First-principles data

- chalcopyrite GaAlP2: PET-OMat-S (machine-learned potential) conventional cell volume (16 atoms) 334.1 Å³
- HfZrCSe (P-6m2): r²SCAN conventional cell volume 129.4 Å³, number of atoms in the cell 8
- Mo4S5Te2Se (Pm): PBE+D3(BJ) conventional cell volume (12 atoms) 230.5 Å³
- Ga2BiI (P3m1): rVV10 conventional cell volume 588.4 Å³, number of atoms in the cell 16
- Pd2SeS3 (P21): rVV10 conventional cell volume 245.2 Å³, number of formula units Z 2
- LiCuGa2S4 (I-4): SevenNet-0 (machine-learned potential) conventional cell volume 313.4 Å³, number of formula units Z 2
- WCoGe (P63mc): r²SCAN conventional cell volume 81.10 Å³, number of formula units Z 2
- perovskite neodymium chromite: r2SCAN+U conventional cell volume 231.0 Å³, number of atoms in the cell 20
- Nb2Co2GaSb (I-42d): r2SCAN+rVV10 conventional cell volume 389.3 Å³, number of formula units Z 4
- Zn2GeTe4 (I-4): r2SCAN+rVV10 conventional cell volume 414.4 Å³, number of formula units Z 2, volume per atom 29.60 Å³
- Ti3GeO7 (P21/m): r²SCAN conventional cell volume 258.9 Å³, number of formula units Z 2
- Ti3PtCo2 (P4/mmm): GGA-PBEsol conventional cell volume 80.65 Å³, number of atoms in the cell 6